Simulation summary

Crystal, Symmetry, Functional, Result
FeCoAu4, Pm, DFT-r2SCAN, unit-cell volume 95.70 Å³; number of formula units Z 1
sodium hexafluoroniobate, Fm-3m, N12, unit cell volume 582.0 Å³; number of atoms in the cell 32
KMgSb, P4/nmm, SevenNet-l3i5 (machine-learned potential), cell volume V 196.7 Å³; number of formula units Z 2
CuNb3O8, P21/c, vdW-DF-cx, conventional cell volume 550.6 Å³; number of formula units Z 4; volume per atom 11.47 Å³
Zr8Ni3Au, C222, DFT-r2SCAN, cell volume V (24 atoms) 457.0 Å³
lanthanum tritelluride, Cmcm, DFT-r2SCAN, cell volume V 533.1 Å³; number of atoms in the cell 16
Cs6SI4, R-3c, r2SCAN+rVV10, conventional cell volume (hexagonal axes) 3410 Å³; number of formula units Z 6
NaNO2, Amm2, DFT-r2SCAN, volume of the conventional unit cell (8 atoms) 102.0 Å³
SiCl3, R-3, HSE06+D3, conventional cell volume (hexagonal axes) 753.6 Å³; number of atoms in the cell 24
ZnZr2N2Cl4, Pmm2, r2SCAN+rVV10, unit cell volume (9 atoms) 189.6 Å³
KCN4, C2/m, HSE06+D3, cell volume 327.4 Å³; number of atoms in the cell 24
AlGa3Sb2Bi2, Fmm2, MACE-MPA-0 (machine-learned potential), volume of the conventional unit cell 1001 Å³; number of formula units Z 4; volume per atom 31.28 Å³
SrMgAuGa, R3m, DFT-HSE06, "unit cell volume (hexagonal axes, 12 atoms) 312.4 Å³; volume per atom 26.04 Å³"
NbRu2Al3, P4/mmm, WC, volume of the unit cell 86.62 Å³; number of formula units Z 1
Sr2MgAl3, R-3m, DFT-r2SCAN, conventional cell volume (hexagonal axes) 452.0 Å³; number of atoms in the cell 18
Sc4Y4As4BiSb3, R3m, PET-OMat-S (machine-learned potential), "unit cell volume (hexagonal axes, Z = 3) 1214 Å³"
AuAg, Pm-3m, PET-OMAD-S (machine-learned potential), conventional cell volume (2 atoms) 33.78 Å³; volume per atom 16.89 Å³
V8SeS3, I4mm, HSE06+D3(BJ), volume of the unit cell 312.3 Å³; number of formula units Z 2
Au4Ag2Sn3, C2/m, DFT-HSE06, volume of the conventional unit cell 364.7 Å³; number of atoms in the cell 18
Al3CoN, R3m, DFT-PBE, "conventional cell volume (hexagonal axes, 15 atoms) 195.9 Å³; volume per atom 13.06 Å³"
Y6Sb3AsSe2, C2, PET-OMat-S (machine-learned potential), volume of the unit cell (Z = 2) 650.6 Å³
Ba2NBr, R-3m, r2SCAN+rVV10, unit cell volume (hexagonal axes) 345.4 Å³; number of atoms in the cell 12; volume per atom 28.78 Å³
Bi4As2TeSe3, Cm, BEEF-vdW, cell volume 624.3 Å³; number of formula units Z 2; volume per atom 31.22 Å³
GeC, Imm2, DFT (LDA), conventional cell volume (Z = 6) 140.0 Å³